Computed values

NaCaSnTaN4 in R3m by r2SCAN+rVV10 -> unit-cell volume (hexagonal axes) 300.0 Å³, number of atoms in the cell 24
potassium trifluoroberyllate (KBeF3) in Pm-3m by DFT-HSE06 -> unit-cell volume 50.40 Å³, number of atoms in the cell 5
AlIr2Li5Si2 in R-3m by DFT-PBE -> unit-cell volume (hexagonal axes, 30 atoms) 433.5 Å³
Mg2Ge3 in C2/m by optB86b-vdW -> unit-cell volume (Z = 2) 196.0 Å³, volume per atom 19.60 Å³